Q: What does r²SCAN give for Pd$_3$Ge$_2$O$_5$ (P321)?
A: The cell volume V is 178.9 Å³ and the number of atoms in the cell is 10.

Q: What does r²SCAN give for HgBrF$_2$ (P2$_1$/c)?
A: The unit cell volume is 357.9 Å³ and the number of atoms in the cell is 16.

Q: What does r²SCAN give for W2NiC2 (I4/mmm)?
A: The unit cell volume (10 atoms) is 108.6 Å³.

Q: What does r2SCAN+rVV10 give for Ag2ScCl7 (C2/m)?
A: The volume of the conventional unit cell is 989.6 Å³ and the number of atoms in the cell is 40.

Task: estimate the r2SCAN+D3 result for Ni2In-type MnPtGa.
Answer: cell volume V 88.98 Å³ and number of atoms in the cell 6

Q: What does r2SCAN+U give for Li$_2$CrF$_4$ (I$\bar{4}$)?
A: The unit cell volume (14 atoms) is 171.2 Å³ and the volume per atom is 12.23 Å³.

Task: estimate the r²SCAN result for CsSe$_2$O$_6$ (Fd$\bar{3}$m).
Answer: unit-cell volume 941.1 Å³, number of atoms in the cell 72 and volume per atom 13.07 Å³

Task: estimate the HSE06 result for BaCuSeF (P4/nmm).
Answer: unit-cell volume (8 atoms) 165.4 Å³